PET-OMat-S (machine-learned potential) predicts that beta1-Ni₃Si has a volume of the unit cell (4 atoms) of 42.87 Å³.
r2SCAN meta-GGA predicts that TlAgSnS₃ [Pnma] has a volume of the conventional unit cell (24 atoms) of 574.3 Å³.
MACE-MPA-0 (machine-learned potential) predicts that Sr2IrCuN2 [Pmmm] has a unit cell volume (Z = 1) of 110.3 Å³.
r2SCAN meta-GGA predicts that BaSrTi₂O₆ [P4/mmm] has a unit cell volume of 123.8 Å³ and a number of atoms in the cell of 10.
PBE+U gives Mn₂Co₂Ta₂O₉ [P3̄c1] a conventional cell volume (Z = 2) of 350.4 Å³ and a volume per atom of 11.68 Å³.
SevenNet-0 (machine-learned potential) gives BaSrHf₂O₆ [Cmmm] a volume of the unit cell (20 atoms) of 289.4 Å³.
MACE-MPA-0 (machine-learned potential) predicts that Ir₃RuO₈ [Immm] has a unit-cell volume of 265.3 Å³, a number of formula units Z of 2 and a volume per atom of 11.05 Å³.
r2SCAN+U+rVV10 predicts that NbMoO₂F₆ [C2] has a cell volume (20 atoms) of 252.6 Å³.
r2SCAN+U predicts that Bi₃Ni₂TaO₉ [P2₁/c] has a volume of the conventional unit cell (60 atoms) of 750.6 Å³ and a volume per atom of 12.51 Å³.
r2SCAN+D3(BJ) gives NaLaHfO₄ [P4/nmm] a conventional cell volume (14 atoms) of 205.8 Å³.
r2SCAN+D3(BJ) gives LiNb₃O₈ [C2/c] a unit cell volume (Z = 4) of 544.0 Å³ and a volume per atom of 11.33 Å³.
r2SCAN meta-GGA gives Ba₂PtCu [R3m] a unit cell volume (hexagonal axes, 12 atoms) of 443.8 Å³.